| crystal | space group | method | lowest optical phonon frequency at Γ [1/cm] | highest Γ-point phonon frequency including LO–TO splitting [1/cm] |
|---|---|---|---|---|
| orthorhombic zirconium tin telluride (ZrSnTe₄) | Cmc2₁, #36 | r2SCAN+rVV10 | 31 | 225 |